First-principles data

Crystal; Symmetry; Method; Remark; Energy of mixing from TaNb3B4 and TaNb3C4 in the Cm structure [meV/atom]
Nb3TaB3C; Cm, No. 8; SCAN; doubtful: it includes the strain energy of another functional's geometry; 179.8